Simulation summary

Crystal & Symmetry & System & Functional & Remark & Highest-frequency Γ mode without LO–TO splitting [cm-1] \\
\hline
Ag2CoSn & P63/mmc & on the lattice of Mg2CoSn & DFT (PBEsol) & without LO-TO splitting & 220 \\
RuZn2Al6 & P-62m, hexagonal & - & DFT (PBEsol) & without LO-TO splitting & 338 \\
ordered ZnS0.5Se0.5 & R3m, rhombohedral & - & DFT (PBEsol) & without LO-TO splitting & 301 \\
CuAuSe2S2 & P21/m & - & r2SCAN meta-GGA & without LO-TO splitting & 364 \\
CsBiTe2 & R3m, rhombohedral & - & DFT (PBEsol) & without LO-TO splitting & 126 \\
Mg4IrCu & I422 & at 7.5 GPa & HISS & without LO-TO splitting & 343 \\
GdAu2Mg & Fm-3m, cubic & - & r2SCAN meta-GGA & without LO-TO splitting & 193 \\
MoCo2Al & Fm-3m, cubic & - & SevenNet-l3i5 (machine-learned potential) & without LO-TO splitting & 185 \\
K2ZnGeCl6 & R3, rhombohedral & ε_biax = -1.5% in the (10-10) plane & HSE06 hybrid DFT & without LO-TO splitting & 347 \\
CaNbNO2 & P4mm, tetragonal & - & DFT-LDA & without LO-TO splitting & 830 \\
Zr4CSb2As & P-3m1 & - & PET-OMAD-S (machine-learned potential) & without LO-TO splitting & 470 \\
Ba2MnTaO6 & I4/mmm, tetragonal & - & r2SCAN+U & without LO-TO splitting & 802 \\